crystal; symmetry; method; result
CH7Ga3O; P-1; r2SCAN+D3(BJ); "volume of the conventional unit cell 353.7 Å³; number of formula units Z 2"
BaMg2Pt; Cmcm; r2SCAN meta-GGA; volume of the conventional unit cell (Z = 4) 429.4 Å³
KPd4Se2Br4; P-42m; r2SCAN meta-GGA; "volume of the conventional unit cell 294.2 Å³; number of atoms in the cell 11"
As2PbSn; I-42d; DFT-LDA; "volume of the conventional unit cell 439.0 Å³; number of atoms in the cell 16; volume per atom 27.43 Å³"
Cr3Cs8O16Te; Pm; r2SCAN+U; volume of the conventional unit cell (Z = 1) 614.6 Å³
Cr2LaO6Sm; Pmc21; PBE+U; volume of the conventional unit cell (20 atoms) 240.6 Å³
CaCoGe2Ru; I-4m2; r2SCAN meta-GGA; volume of the conventional unit cell (10 atoms) 171.1 Å³
B2 AlIr; Pm-3m; DFT-LDA; "volume of the conventional unit cell 26.41 Å³; number of formula units Z 1"
Sc2Co3Al; P63/mmc; MACE-MPA-0 (machine-learned potential); "volume of the conventional unit cell 170.6 Å³; number of atoms in the cell 12"
FeNiO6Y2; P21/c; r2SCAN+U; "volume of the conventional unit cell 219.8 Å³; number of atoms in the cell 20"
AuHoPb; F-43m; r2SCAN meta-GGA; "volume of the conventional unit cell 308.3 Å³; number of formula units Z 4"
calcium thioaluminate; I422; DFT (PBEsol); volume of the conventional unit cell (14 atoms) 296.5 Å³
AlGaP2; P3m1; SevenNet-l3i5 (machine-learned potential); "volume of the conventional unit cell 83.37 Å³; number of formula units Z 1"
Hf3PtRu2; P4/mmm; r2SCAN meta-GGA; volume of the conventional unit cell (6 atoms) 103.9 Å³
NbSi4V2W; Pmm2; DFT (PBEsol); "volume of the conventional unit cell 111.9 Å³; number of atoms in the cell 8"
B2CoFe2; P4/mbm; DFT (PBEsol); volume of the conventional unit cell (Z = 2) 82.67 Å³
C12H24N2O6S2V; P1; r2SCAN+rVV10; volume of the conventional unit cell (47 atoms) 412.7 Å³
In2N; P-3m1; r2SCAN meta-GGA; "volume of the conventional unit cell (Z = 1) 51.69 Å³; volume per atom 17.23 Å³"
InGaPAs; P2221; MACE-MPA-0 (machine-learned potential); "volume of the conventional unit cell 201.1 Å³; number of formula units Z 2"
Ta3V3RhNi; R3; DFT (PBEsol); "volume of the conventional unit cell (hexagonal axes) 349.3 Å³; number of formula units Z 3"
Hg3N4W; I-42m; MACE-MPA-0 (machine-learned potential); volume of the conventional unit cell (16 atoms) 265.5 Å³
Bi2CoHf6; P-62m; DFT (PBEsol); "volume of the conventional unit cell 186.6 Å³; number of formula units Z 1"
Al3CuP2Te2; P-4m2; PBEsol+U+SOC; "volume of the conventional unit cell (8 atoms) 188.6 Å³; volume per atom 23.58 Å³"
alpha-Ti; P63/mmc; RPBE; "volume of the conventional unit cell 35.80 Å³; number of atoms in the cell 2"
ScAlN2; Cm; RPBE; "volume of the conventional unit cell 286.3 Å³; number of formula units Z 6; volume per atom 11.93 Å³"
CdO6PdSe; P-31c; r2SCAN+rVV10; "volume of the conventional unit cell 206.1 Å³; number of formula units Z 2; volume per atom 11.45 Å³"
IO6RbSn; P312; r2SCAN meta-GGA; "volume of the conventional unit cell (Z = 1) 154.1 Å³; volume per atom 17.12 Å³"
Sn3Te4; P21/c; r2SCAN+rVV10; "volume of the conventional unit cell 460.2 Å³; number of atoms in the cell 14"
BaBi2Zn2; P-3m1; DFT (PBEsol); "volume of the conventional unit cell (5 atoms) 150.7 Å³; volume per atom 30.13 Å³"
AuO8Se2Tl; C2/m; r2SCAN meta-GGA; "volume of the conventional unit cell (Z = 2) 374.6 Å³; volume per atom 15.61 Å³"
AlInLi2Se4; I-4; HSE06 hybrid DFT; volume of the conventional unit cell (16 atoms) 395.6 Å³
ilmenite-type cadmium metastannate; -; r2SCAN meta-GGA; "volume of the conventional unit cell (hexagonal axes) 390.0 Å³; number of formula units Z 6; volume per atom 13.00 Å³"